MoTe2(0001) (P63/mmc) grown on BP(110) (F-43m)
functional: r2SCAN+rVV10 with HSE06 band edges
valence band discontinuity ΔEv (positive if higher in MoTe2): 0.555 eV
conduction band discontinuity ΔEc (positive if higher in MoTe2): -0.186 eV

RbAlF4(001) (P4/mbm) grown on Ca2Ge(001) (Pnma)
functional: r2SCAN+rVV10 with HSE06 band edges
valence band discontinuity ΔEv (positive if higher in RbAlF4): -5.35 eV
conduction band discontinuity ΔEc (positive if higher in RbAlF4): 3.62 eV

Pr2O2Se(01-11) (P-3m1) grown on GaTe(20-1) (C2/m)
functional: r2SCAN+rVV10 with HSE06 band edges
remark: 4f levels left out
valence band discontinuity ΔEv (positive if higher in Pr2O2Se): -0.14 eV
conduction band discontinuity ΔEc (positive if higher in Pr2O2Se): 1.21 eV

BP(110) (F-43m) grown on SnO(001) (P4/nmm)
functional: r2SCAN+rVV10 with HSE06 band edges
valence band discontinuity ΔEv (positive if higher in BP): -0.07 eV
conduction band discontinuity ΔEc (positive if higher in BP): 1.64 eV